DFT results

With DFT-r2SCAN, we obtain for La5CoRh (space group P21/m) a partial DOS of La 5d states at E<sub>F</sub> per eV and La atom of 0.86, a partial DOS of La 4f states at E<sub>F</sub> per eV and La atom of 0.083, a partial DOS of Co 3d states at E<sub>F</sub> per eV and Co atom of 0.28 and a partial DOS of Rh 4d states at E<sub>F</sub> per eV and Rh atom of 0.18.
With DFT-r2SCAN, we obtain for Au<sub>4</sub>Ba<sub>2</sub>Ga<sub>3</sub>Sn (space group #115) a partial DOS of Ba 5d states at E<sub>F</sub> per eV and Ba atom of 0.70, a partial DOS of Au 5d states at E<sub>F</sub> per eV and Au atom of 0.12, a partial DOS of Ga 4s states at E<sub>F</sub> per eV and Ga atom of 0.081, a partial DOS of Ga 4p states at E<sub>F</sub> per eV and Ga atom of 0.82, a partial DOS of Sn 5s states at E<sub>F</sub> per eV and Sn atom of 0.056 and a partial DOS of Sn 5p states at E<sub>F</sub> per eV and Sn atom of 0.48.
Calculations on As<sub>2</sub>La<sub>6</sub>S<sub>3</sub>Si (space group #12) with r²SCAN+rVV10 yield a partial DOS of La 5d states at E<sub>F</sub> per eV and La atom of 0.47, a partial DOS of La 4f states at E<sub>F</sub> per eV and La atom of 0.073, a partial DOS of Si 3p states at E<sub>F</sub> per eV and Si atom of 0.16, a partial DOS of As 4s states at E<sub>F</sub> per eV and As atom of 0.001, a partial DOS of As 4p states at E<sub>F</sub> per eV and As atom of 0.071 and a partial DOS of S 3p states at E<sub>F</sub> per eV and S atom of 0.047.
With DFT-r2SCAN, we obtain for CoEr3Si3 (space group C2/m) a partial DOS of Er 5d states at E<sub>F</sub> per eV and Er atom of 0.77, a partial DOS of Co 3d states at E<sub>F</sub> per eV and Co atom of 0.64 and a partial DOS of Si 3p states at E<sub>F</sub> per eV and Si atom of 0.22.
With DFT-r2SCAN, we obtain for AgRhS<sub>3</sub>Sn (space group #63) a partial DOS of Ag 4d states at E<sub>F</sub> per eV and Ag atom of 0.069, a partial DOS of Rh 4d states at E<sub>F</sub> per eV and Rh atom of 0.21, a partial DOS of Sn 5s states at E<sub>F</sub> per eV and Sn atom of 0.045, a partial DOS of Sn 5p states at E<sub>F</sub> per eV and Sn atom of 0.11 and a partial DOS of S 3p states at E<sub>F</sub> per eV and S atom of 0.15.
With DFT-r2SCAN, we obtain for Ti<sub>5</sub>Zr (space group #189) a partial DOS of Zr 4d states at E<sub>F</sub> per eV and Zr atom of 0.49 and a partial DOS of Ti 3d states at E<sub>F</sub> per eV and Ti atom of 0.92.
With DFT-r2SCAN, we obtain for Y8CuSe4S3 (space group R-3m) a partial DOS of Y 4d states at E<sub>F</sub> per eV and Y atom of 0.91, a partial DOS of Cu 3d states at E<sub>F</sub> per eV and Cu atom of 0.11, a partial DOS of Se 4p states at E<sub>F</sub> per eV and Se atom of 0.12 and a partial DOS of S 3p states at E<sub>F</sub> per eV and S atom of 0.066.
With DFT-r2SCAN, we obtain for Hf<sub>6</sub>InZn<sub>5</sub> (space group #71) a partial DOS of Hf 5d states at E<sub>F</sub> per eV and Hf atom of 0.87, a partial DOS of Zn 3d states at E<sub>F</sub> per eV and Zn atom of 0.011, a partial DOS of In 5s states at E<sub>F</sub> per eV and In atom of 0.015 and a partial DOS of In 5p states at E<sub>F</sub> per eV and In atom of 0.17.